Crystal; Symmetry; Method; Remark; Result
TlNpWO6; No. 8; r2SCAN+U; -; unit-cell volume (Z = 4) 641.5 Å³
Bi2Se3; Immm; PBE+D3(BJ); -; "cell volume 541.0 Å³; number of atoms in the cell 20"
Cs4RbCuSb2; R-3m; HSE06; -; "unit cell volume (hexagonal axes) 1076 Å³; number of atoms in the cell 24; volume per atom 44.84 Å³"
AgInSe2; No. 227; r²SCAN; -; "cell volume V 1442 Å³; number of formula units Z 16"
MgZn2P2; No. 164; HSE06; -; "cell volume V 87.39 Å³; number of formula units Z 1"
RbBiTe2; No. 194; PBEsol; -; cell volume V (8 atoms) 301.8 Å³
Pb4FeRuTa2O12; No. 139; MACE-MPA-0 (machine-learned potential); -; volume of the unit cell (40 atoms) 532.8 Å³
VO; Pmmn; r²SCAN; -; "unit cell volume 38.88 Å³; number of formula units Z 2; volume per atom 9.720 Å³"
B20 PdAl; -; r²SCAN; -; "unit-cell volume 115.1 Å³; number of formula units Z 4"
PbSn32S7F48; No. 146; optB86b-vdW; -; "unit cell volume (hexagonal axes) 5050 Å³; number of atoms in the cell 264; volume per atom 19.13 Å³"
Fe6NiPtB8; C2; PBEsol; -; "volume of the unit cell 260.8 Å³; number of atoms in the cell 32"
CaAl2Si2; No. 164; SCAN; -; "unit cell volume 104.7 Å³; number of atoms in the cell 5"
Zn2Al2Te5; C2; r2SCAN+rVV10; -; cell volume (18 atoms) 539.6 Å³
rock-salt CdS; Fm-3m; BLYP; -; "conventional cell volume 175.5 Å³; number of formula units Z 4; volume per atom 21.94 Å³"
Y2Ni3AlGe4; No. 115; PBEsol; -; unit-cell volume (10 atoms) 160.4 Å³
La2Cr2O3S2; No. 139; HSE06; not the ground state; cell volume (18 atoms) 300.6 Å³
ThSb3N; No. 11; r2SCAN+rVV10; -; "conventional cell volume (10 atoms) 261.9 Å³; volume per atom 26.19 Å³"
NaAgAs2; No. 33; HSE06; -; "volume of the unit cell 387.0 Å³; number of atoms in the cell 16; volume per atom 24.19 Å³"
Ta2TiC2; No. 166; PBEsol; -; "volume of the unit cell (hexagonal axes) 182.2 Å³; number of formula units Z 3"
crednerite CuMnO2; -; r2SCAN+U; -; unit cell volume (8 atoms) 92.64 Å³
AgGa5Bi; No. 123; r²SCAN; -; "cell volume 145.2 Å³; number of atoms in the cell 7"
V2OF4; No. 15; HISS; -; unit cell volume (Z = 4) 327.9 Å³
ScGe2; No. 63; r²SCAN; -; conventional cell volume (Z = 4) 220.8 Å³
Ag3Pd5; No. 8; MACE-MPA-0 (machine-learned potential); -; "volume of the unit cell 261.7 Å³; number of formula units Z 2"
NbW3TiN5; No. 156; PBE; -; volume of the conventional unit cell (10 atoms) 103.3 Å³
SmCu2Ge2; I4/mmm; rMS-RPBEl; not the ground state; unit cell volume (Z = 2) 174.9 Å³
fluorite-type AuGa2; -; PBEsol; -; cell volume V (12 atoms) 225.4 Å³
RbIF6; No. 148; SevenNet-0 (machine-learned potential); -; "unit-cell volume (hexagonal axes) 445.8 Å³; number of atoms in the cell 24; volume per atom 18.58 Å³"
W5Ta3Mo; No. 44; EAM (force field); -; "unit cell volume 296.0 Å³; number of atoms in the cell 18"
ScInS3; No. 36; HSE06+D3; -; "unit cell volume 428.0 Å³; number of atoms in the cell 20; volume per atom 21.40 Å³"
Cs4ICl3; No. 229; PBEsol; -; "cell volume 596.2 Å³; number of formula units Z 2; volume per atom 37.27 Å³"
Co4Al11; No. 2; r²SCAN; -; "volume of the unit cell 202.1 Å³; number of formula units Z 1"